First-principles data

Boltzmann equation in r²SCAN run on tetragonal BaAgSeF [P4/nmm] finished: mean fractional phonon linewidth at T = 300 K from r²SCAN Boltzmann transport calculations = 8.76 %